First-principles data

Zn2CrSbO6 [P21/m, #11] was studied in r2SCAN+U shifted to the HSE06 gap, where its n_∞ equals 2.07, its ion-clamped dielectric constant equals 4.29, its refractive index at 589 nm equals 2.12, its Δn (long-wavelength limit) equals 0.017, its birefringence at 589 nm equals 0.021 and its Abbe value equals 30.

Within r2SCAN with HSE06 band edges, a lithium substitutional on calcium (Li_Ca) in Ca3AlN3 [P21/c, #14] (site 4e at 0.35 0.72 0.8) (remark: further charges may be stable) is found to have a zero-phonon transition energy for electron capture by the q = 0 defect of 3.01 eV, a lattice relaxation energy for electron capture by the 0 charge state of 0.65 eV, a mean phonon energy E_ph for capture of an electron by the 0 charge state of 55 meV, a lower bound on the electron–phonon coupling strength (Huang–Rhys S) for electron capture at defect charge 0 of 11.8, a classical activation energy for non-radiative electron capture by a centre of charge 0 of 2.15 eV and a luminescence band maximum for radiative capture of an electron by the defect with charge 0 of 2.36 eV.

Within PBEsol, LaRu2AsP [I4mm, #107] is found to have an atomic volume of 17.6 Å^3/atom.

A (11-21)-oriented surface of CaCdSn [P-62m, #189] (top layer a half layer of CdSn, then 2 Sn and, on the other side, top layer a half layer of CdSn, then Ca) was studied in r2SCAN, where its average surface energy equals 0.81 J/m^2 and its average isotropic surface stress (positive = tensile) equals 0.8 N/m.

Within r2SCAN with HSE06 band edges, an aluminum substitutional on silicon (Al_Si) in L21 Fe2TiSi (in the growth that favours it most) is found to have a formation energy for E_F in the middle of the band gap of -0.35 eV.

Within r2SCAN+rVV10, Sr6IrPt [Amm2] is found to have a formation energy of -0.33 eV per atom.

Hf2Be17 [R-3m, #166] was studied in r2SCAN, where its reflectance at 450 nm equals 47 %, its reflectance at 550 nm equals 50 %, its reflectance at 633 nm equals 53 % and its reflectance at 650 nm equals 53 %.

Cu2BeGeS4 [I-42m, #121] (at 300 K) was studied in r2SCAN, where its phonon frequency below which 50% of the heat is carried for a grain size of 100 nm equals 69 cm^-1 and its phonon frequency below which 90% of the heat is carried for a grain size of 100 nm equals 136 cm^-1.

A vacancy on the strontium sublattice (V_Sr) in ordered Ba0.5Sr0.5AgTeF [P4mm, #99] (in the growth that favours it most) was studied in r2SCAN with HSE06 band edges (remark: further charges may be stable), where its formation energy for E_F in the middle of the band gap equals -0.14 eV.

Na2HgSiS4 [I-42m, #121] was studied in HISS, where its lowest zone-center optical phonon frequency (negative if imaginary) equals 52.70 cm^-1.

AlPSe [C2/m, #12] (at 600 K) was studied in r2SCAN+rVV10, where its phonon frequency at which cumulative κ_lat reaches 50% of the total equals 58 cm^-1 and its phonon frequency at which cumulative κ_lat reaches 90% of the total equals 147 cm^-1.

Within rev-vdW-DF2, ordered AuPSe0.5S1.5 [P1, #1] (remark: doubtful: it includes the strain energy of another functional's geometry) is found to have a formation energy of -0.11 eV per atom.

Ag2SnTe3 [Fdd2] was studied in r2SCAN+rVV10, where its Te 5s-band center vs. E_F (occupied states) equals -11.58 eV, its per-atom electron population of the occupied Te(5p) states equals 4.5 and its Te 5p-band center vs. E_F (occupied states) equals -2.97 eV.

Mo2TiCrN4 [Imma, #74] was studied in BEEF-vdW, where its magnetic moment equals 0.36 μ_B/atom.

ScHfS3 [P21/m] was studied in r2SCAN, where its average Bader charge of Sc equals 1.76 e, its average Bader charge of Hf equals 2.08 e and its average Bader charge of S equals -1.28 e.

Within PET-OMat-S (machine-learned potential), ordered Ga0.8Al0.2As [Imm2, #44] is found to have a lowest zone-center optical phonon frequency (negative if imaginary) of 61.09 cm^-1, a lattice thermal conductivity (κ_xx + κ_yy + κ_zz)/3 at 300 K of 23.49 W/(m·K) and an isotopically pure lattice thermal conductivity κ_pure at 300 K, averaged over x, y and z of 23.79 W/(m·K).